First-principles data

Zn2SeTe (P3m1), +1.5% biaxial strain in the (11-20) plane, other dimensions held by PBE → wavenumber of the lowest-lying optical phonon at the Brillouin zone centre (negative if imaginary) 47.09 1/cm